Simulation summary

With r²SCAN+rVV10, we obtain for Ta2MoTe6 (Cm) a log moment slope with log volume of 5.71 and a hydrostatic bulk modulus of 27.8 GPa. Calculations on Eu3Ir4Ge4 (I-43m) with r2SCAN yield a log moment slope with log volume of 0.04 and a hydrostatic bulk modulus of 131 GPa. With r2SCAN, we obtain for tetragonal Ta3Cr (No. 123) a log moment slope with log volume of 6.54 and a hydrostatic bulk modulus of 201 GPa. Calculations on monoclinic BaSr6Ca5 (No. 12) with r2SCAN yield a log moment slope with log volume of 0.30 and a hydrostatic bulk modulus of 13.6 GPa. Calculations on Sc2CoP (Amm2) with r2SCAN yield a log moment slope with log volume of 1.86 and a hydrostatic bulk modulus of 105 GPa. Calculations on tetragonal Fe2NiPt3 (No. 123) with r2SCAN yield a log moment slope with log volume of 0.47 and a hydrostatic bulk modulus of 222 GPa. With r2SCAN, we obtain for monoclinic Pd6AgAu (No. 12) a log moment slope with log volume of 1.70 and a hydrostatic bulk modulus of 167 GPa. With r2SCAN, we obtain for orthorhombic V2Cr3Si3 (No. 72) a log moment slope with log volume of 3.96 and a hydrostatic bulk modulus of 121 GPa. Calculations on NaMn5S8 (P1) with r2SCAN yield a log moment slope with log volume of 0.24 and a hydrostatic bulk modulus of 33.8 GPa. With r2SCAN, we obtain for orthorhombic Mn6Co5Ge (No. 65) a log moment slope with log volume of 1.07 and a hydrostatic bulk modulus of 108 GPa. Calculations on tetragonal AgMnOTe (No. 129) with r2SCAN yield a log moment slope with log volume of 0.22 and a hydrostatic bulk modulus of 56.5 GPa. Calculations on orthorhombic Ti5In6 (No. 71) with r2SCAN yield a log moment slope with log volume of 3.93 and a hydrostatic bulk modulus of 84.9 GPa. With r2SCAN, we obtain for orthorhombic NiPt4Ga (No. 65) a log moment slope with log volume of 0.82 and a hydrostatic bulk modulus of 238 GPa. Calculations on monoclinic Ti6PdAl (No. 12) with r2SCAN yield a log moment slope with log volume of 2.45 and a hydrostatic bulk modulus of 114 GPa. Calculations on hexagonal Y2Fe5Ni3B2 (No. 183) with r2SCAN yield a log moment slope with log volume of 0.78 and a hydrostatic bulk modulus of 151 GPa. With r2SCAN, we obtain for Sc4HfAl2 (R-3m) a log moment slope with log volume of 2.20 and a hydrostatic bulk modulus of 71.2 GPa.